Computed values

SrCa2Te3 (#71), strontium monovacancy, at the allowed chemical potentials that minimize its formation energy
functional: r²SCAN+rVV10 with HSE06 band edges
E_f(q = +2, EF = E_VBM): 1.46 eV
E_f(q = -1, EF = E_VBM): 2.58 eV
E_f(q = -2, EF = E_VBM): 3.04 eV

monoclinic ZrO2 (P21/c), Cu on Zr's site, in the growth that favours it most
functional: r²SCAN with HSE06 band edges
E_f(q = -3, EF = E_VBM): 10.48 eV

Ag2Al2SeS3 (C2), Al vacancy, in the growth that favours it most
functional: r²SCAN with HSE06 band edges
E_f(q = +2, EF = E_VBM): 1.94 eV
E_f(q = +1, EF = E_VBM): 2.20 eV
E_f(q = 0, EF = E_VBM): 3.03 eV
E_f(q = -2, EF = E_VBM): 5.65 eV
E_f(q = -3, EF = E_VBM): 7.66 eV

Bi3InO6 (R-3), O vacancy, site 18f at 0.06 0.2 0.39, in the growth that favours it most
functional: r²SCAN with HSE06 band edges
remark: further charges may be stable
E_f(q = +2, EF = E_VBM): -2.60 eV
E_f(q = +1, EF = E_VBM): -0.39 eV
E_f(q = 0, EF = E_VBM): 1.37 eV

CsCdBr3 (P63/mmc), Cd vacancy, in the growth that favours it most
functional: r²SCAN+rVV10 with HSE06 band edges
remark: further charges may be stable
E_f(q = +2, EF = E_VBM): 2.13 eV
E_f(q = 0, EF = E_VBM): 3.06 eV
E_f(q = -1, EF = E_VBM): 3.46 eV
E_f(q = -2, EF = E_VBM): 5.33 eV

In2SnO5 (Cmcm), In on Sn's site, in the growth that favours it most
functional: r²SCAN with HSE06 band edges
E_f(q = +2, EF = E_VBM): 0.46 eV
E_f(q = +1, EF = E_VBM): 0.94 eV
E_f(q = 0, EF = E_VBM): 1.72 eV
E_f(q = -1, EF = E_VBM): 3.00 eV

SrHg2O2Cl2 (#14), nitrogen on the oxygen site, Wyckoff 4e, x = 0.33, y = 0.08, z = 1.0, equilibrated with the competing phases the compound would decompose into
functional: r²SCAN with HSE06 band edges
E_f(q = +3, EF = E_VBM): 1.75 eV
E_f(q = +2, EF = E_VBM): 2.06 eV
E_f(q = 0, EF = E_VBM): 3.89 eV
E_f(q = -1, EF = E_VBM): 5.68 eV

galena (lead sulfide), chlorine on the sulfur site, at the allowed chemical potentials that minimize its formation energy
functional: r²SCAN+rVV10 with HSE06 band edges
remark: further charges may be stable
E_f(q = +1, EF = E_VBM): -0.37 eV
E_f(q = 0, EF = E_VBM): 0.44 eV

tetradymite-type Bi2Te2Se (R-3m), Se on Bi's site, in the growth that favours it most
functional: r²SCAN+rVV10 with HSE06 band edges
E_f(q = +1, EF = E_VBM): 0.97 eV
E_f(q = 0, EF = E_VBM): 1.26 eV
E_f(q = -1, EF = E_VBM): 1.74 eV

Zr3Sn2Se8 (C2/m), Zr on Sn's site, in the growth that favours it most
functional: r²SCAN+rVV10 with HSE06 band edges
remark: further charges may be stable
E_f(q = +2, EF = E_VBM): -0.38 eV
E_f(q = +1, EF = E_VBM): 0.51 eV
E_f(q = 0, EF = E_VBM): 1.41 eV

ilmenite-type CuVO3 (R-3), Cl on O's site, in the growth that favours it most
functional: r²SCAN with HSE06 band edges
remark: further charges may be stable
E_f(q = +1, EF = E_VBM): 1.18 eV
E_f(q = 0, EF = E_VBM): 2.17 eV
E_f(q = -1, EF = E_VBM): 3.68 eV

ZnPtF6 (R-3), In on Zn's site, in the growth that favours it most
functional: r²SCAN with HSE06 band edges
remark: further charges may be stable
E_f(q = +1, EF = E_VBM): -1.85 eV
E_f(q = 0, EF = E_VBM): 0.66 eV